First-principles data

We ran r²SCAN on Zr5TaN6 in C2/m and found that its volume of the unit cell (Z = 2) is 282.5 Å³.
We ran r²SCAN on Li2GeWO6 in P312 and found that its cell volume is 88.00 Å³, its number of formula units Z is 1 and its volume per atom is 8.800 Å³.
When ScMgAl in Imma is calculated with GGA-PBEsol, the unit cell volume (Z = 4) is 240.1 Å³.
When Zn3Se2Te in P3m1 is calculated with r2SCAN0, the volume of the conventional unit cell is 294.0 Å³ and the number of atoms in the cell is 12.
When Ca2RhCu3 in R-3m is calculated with r²SCAN, the volume of the conventional unit cell (hexagonal axes) is 302.6 Å³ and the number of formula units Z is 3.
When MgBe5N4 in R3m is calculated with r²SCAN, the unit-cell volume (hexagonal axes) is 216.6 Å³ and the number of formula units Z is 3.
We ran MACE-MPA-0 (machine-learned potential) on Ga5P4Sb in Cm and found that its cell volume V is 448.2 Å³ and its number of formula units Z is 2.
When orthorhombic Ti3Sn is calculated with GGA-PBE, the unit cell volume (Z = 4) is 288.1 Å³.
We ran r²SCAN on A15 Mo3Ir and found that its unit-cell volume (8 atoms) is 122.6 Å³.
When Ni3GeSe4 in I-42m is calculated with MACE-MPA-0 (machine-learned potential), the volume of the conventional unit cell (Z = 2) is 316.5 Å³ and the volume per atom is 19.78 Å³.
When ordered InGa0.5Al0.5S3 in R3 is calculated with GGA-PBEsol, the volume of the unit cell (hexagonal axes, 30 atoms) is 586.7 Å³.
We ran r2SCAN+rVV10 on K3Si5B11 in Cm and found that its unit cell volume (Z = 2) is 518.7 Å³ and its volume per atom is 13.65 Å³.
When antifluorite K2ReCl6 in Fm-3m is calculated with MACE-MPA-0 (machine-learned potential), the volume of the conventional unit cell is 1050 Å³ and the number of atoms in the cell is 36.
When Sr2IrO4 in I41/acd is calculated with r²SCAN, the unit cell volume (56 atoms) is 777.3 Å³ and the volume per atom is 13.88 Å³.
When HfTiAl in P-3m1 is calculated with r²SCAN, the unit cell volume (6 atoms) is 110.4 Å³.
When HfW3Mo2N6 in P-3m1 is calculated with GGA-PBEsol, the unit-cell volume (12 atoms) is 121.5 Å³.
We ran DFT-LDA on AlGaPAs in Pmc21 and found that its cell volume V is 169.4 Å³, its number of formula units Z is 2 and its volume per atom is 21.18 Å³.
We ran r²SCAN on Y5Ge2O12 in C2/m and found that its conventional cell volume is 482.6 Å³, its number of formula units Z is 2 and its volume per atom is 12.70 Å³.
We ran HSE on ZrNiSn in P63mc and found that its cell volume V (6 atoms) is 109.6 Å³.
We ran r²SCAN on BaTiO3 in Amm2 and found that its unit cell volume (Z = 2) is 130.2 Å³ and its volume per atom is 13.02 Å³.
When CuCoO2 delafossite is calculated with r²SCAN, the unit cell volume (hexagonal axes) is 117.2 Å³ and the number of atoms in the cell is 12.
When KY2CuS4 in Cmcm is calculated with HSE, the volume of the unit cell (32 atoms) is 731.5 Å³ and the volume per atom is 22.86 Å³.
We ran LAK on Tl3TaS4 in I-43m and found that its volume of the unit cell is 498.1 Å³ and its number of formula units Z is 2.
We ran PET-OMat-S (machine-learned potential) on MoNiSi in F-43m and found that its cell volume V is 174.3 Å³, its number of atoms in the cell is 12 and its volume per atom is 14.53 Å³.
When Ti4Si3Ge in P2/m is calculated with PET-OMAD-S (machine-learned potential), the cell volume V is 115.7 Å³, the number of atoms in the cell is 8 and the volume per atom is 14.46 Å³.
When TaMo in Imma is calculated with r²SCAN, the unit cell volume is 133.6 Å³, the number of atoms in the cell is 8 and the volume per atom is 16.70 Å³.
We ran r²SCAN on Y5Ru4In in P4/mmm and found that its unit cell volume is 209.9 Å³ and its number of formula units Z is 1.
We ran r²SCAN on Ca3(CN2)S2 in C2/m and found that its volume of the unit cell (16 atoms) is 300.6 Å³ and its volume per atom is 18.79 Å³.
We ran GGA-PBEsol on BaZn2SiGe in Imm2 and found that its volume of the unit cell is 204.9 Å³ and its number of atoms in the cell is 10.
We ran BEEF-vdW on Ir3Ru in P4/mmm and found that its unit-cell volume (Z = 1) is 57.81 Å³.
When SnVGe2 in Pmc21 is calculated with HSE, the conventional cell volume is 160.8 Å³, the number of atoms in the cell is 8 and the volume per atom is 20.10 Å³.
We ran r2SCAN+rVV10 on AgAlI4 in I41/a and found that its conventional cell volume is 912.7 Å³ and its number of atoms in the cell is 24.